Calculated properties

Zr4MnPd3 (P4/mmm) | r²SCAN | hull distance: 85 meV per atom | atomization energy per atom: 5.25 eV per atom | density of states at the Fermi level: 0.82 per eV per atom | bare electronic specific heat coefficient γ: 15.44 mJ/(mol K²) | D_calc: 8.27 g/cm^3
Y3Cu2Ga3 (Cmcm) | r²SCAN | hull distance: 17 meV per atom | atomization energy per atom: 4.19 eV per atom | density of states at the Fermi level: 0.52 per eV per atom | bare electronic specific heat coefficient γ: 9.84 mJ/(mol K²) | D_calc: 6.24 g/cm^3
Ni13Pd2 (P-1) | r²SCAN | hull distance: 108 meV per atom | atomization energy per atom: 4.48 eV per atom | density of states at the Fermi level: 1.16 per eV per atom | bare electronic specific heat coefficient γ: 41.1 mJ/(mol K²) | D_calc: 9.52 g/cm^3
Mn2Zn5 (C2/c) | r²SCAN | hull distance: 41 meV per atom | atomization energy per atom: 2.03 eV per atom | density of states at the Fermi level: 0.39 per eV per atom | bare electronic specific heat coefficient γ: 6.44 mJ/(mol K²) | D_calc: 7.33 g/cm^3
YCoIn4Ga (P4/mmm) | r²SCAN | hull distance: 55 meV per atom | atomization energy per atom: 3.34 eV per atom | density of states at the Fermi level: 0.35 per eV per atom | bare electronic specific heat coefficient γ: 5.81 mJ/(mol K²) | D_calc: 7.63 g/cm^3
Sc3MnPt4 (P4/mmm) | r²SCAN | hull distance: 30 meV per atom | atomization energy per atom: 5.91 eV per atom | density of states at the Fermi level: 0.50 per eV per atom | bare electronic specific heat coefficient γ: 9.36 mJ/(mol K²) | D_calc: 11.81 g/cm^3 | formation energy per atom including spin-orbit coupling: -1.126 eV per atom
AgAu3Zn6 (P21/m) | r²SCAN | hull distance: 24 meV per atom | atomization energy per atom: 2.35 eV per atom | density of states at the Fermi level: 0.24 per eV per atom | bare electronic specific heat coefficient γ: 5.6 mJ/(mol K²) | D_calc: 11.81 g/cm^3 | formation energy per atom including spin-orbit coupling: -0.166 eV per atom
FrMo2O6 (Fd-3m) | r2SCAN+U | hull distance: 46 meV per atom | density of states at the Fermi level: 0.09 per eV per atom | bare electronic specific heat coefficient γ: 1.89 mJ/(mol K²) | D_calc: 6.14 g/cm^3 | formation energy per atom including spin-orbit coupling: -2.023 eV per atom